Computed values

Task: estimate the AM05 result for Bi1 Li1 O3 [R-3c].
Answer: volume of the conventional unit cell (hexagonal axes) 366.0 Å³ and number of formula units Z 6

Task: estimate the PET-MAD-S 1.6 (machine-learned potential) result for Ag1 Cd1 Mg1 Sc3 [I4/mmm].
Answer: volume of the conventional unit cell 514.2 Å³ and number of atoms in the cell 24